DFT results

r²SCAN run on TlLuCl₆ (space group R3̄) finished: volume per atom = 26.5 Å³/atom
SevenNet-l3i5 (machine-learned potential) run on La₄SiGe₃ (space group Cm) finished: B0 = 60 GPa
r2SCAN+rVV10 run on RhBi₃ (space group Cmcm) finished: enthalpy of formation = -0.08 eV/atom
r²SCAN run on RuGa₃ (space group P4₂/mnm) finished: band center of the strongest IR absorption = 315 1/cm, band strength A of the most intense IR absorption = 709 km/mol, total infrared absorption intensity = 2499 km/mol, frequency of the highest polar LO mode = 345 1/cm
r2SCAN+rVV10 run on YTeCl (space group Pmmn) finished: number of 4d electrons per yttrium atom in filled states = 1.7, number of 5s electrons per tellurium atom in filled states = 1.7, mean energy of the filled tellurium 5s states measured from the valence band edge = -10.45 eV, number of 5p electrons per tellurium atom in filled states = 4.6, mean energy of the filled tellurium 5p states measured from the valence band edge = -1.91 eV, number of 3p electrons per chlorine atom in filled states = 5.4
r²SCAN run on Ba₂InO₄ (space group I4/mmm) finished: number of 5p electrons per barium atom in filled states = 5.9, barycentre of the filled part of the Ba 5p band referenced to the Fermi energy = -10.52 eV, number of 5s electrons per indium atom in filled states = 0.5, barycentre of the filled part of the In 5s band referenced to the Fermi energy = -4.89 eV, number of 5p electrons per indium atom in filled states = 0.7, barycentre of the filled part of the In 5p band referenced to the Fermi energy = -2.82 eV
r2SCAN+rVV10 run on LaMg₃Bi₃ (space group R3̄) finished: La-site Vzz = 0.30 ×10²¹ V/m², lanthanum electric field gradient (EFG) asymmetry parameter = 0.00, magnitude of CQ(La) = 1.51 MHz, maximum lanthanum nuclear quadrupole resonance (NQR) frequency = 0.324 MHz, Mg-site Vzz = -0.37 ×10²¹ V/m², magnesium electric field gradient (EFG) asymmetry parameter = 0.10
r²SCAN run on Ce₄NpO₁₀ (space group I4/mmm) finished: density of states effective mass for electrons = 21 m_e, effective density of states for electrons at T = 300 K = 2.4e+21 cm⁻³, energy distance to the next-lowest conduction band with the same spin orientation = 0.00 eV, energy distance to the bottom of the conduction band of opposite spin = 0.02 eV, mh* = 6.4 m_e, density-of-states mass md* for holes = 3.4 m_e
r2SCAN shifted to the HSE06 gap run on Sr3ZrSi2O9 (space group P21/c) finished: direct-transition absorption onset at α = 1 × 10⁴ cm⁻¹ = 6.42 eV, computed optical absorption onset relative to Eg = 0.20 eV, direct-transition absorption onset at α = 10 × 10⁴ cm⁻¹ = 6.83 eV, direct optical absorption coefficient α at λ = 589 nm = 0.00 per μm, ideal PCE at 0.5 μm absorber thickness (direct transitions only) = 0.0 %
r2SCAN+rVV10 run on Rb₃Pb₂NpS₆ (space group C2/m) finished: effective hole mass parallel to b = 1.2 m_e, effective hole mass along a direction 6° from the a axis = 2.9 m_e, hole mass 6° off the ab-plane normal = 22 m_e
r²SCAN run on VRh₂Zn (space group P4/mmm) finished: magnetization = 0.22 T, P(EF) = 85 %
r2SCAN+rVV10 run on Sc3Ni4Ge4 (space group Immm), neutral Ni-on-Ge antisite (9-fold site), 33-atom cell, from the pure elements finished: defect formation energy = 1.81 eV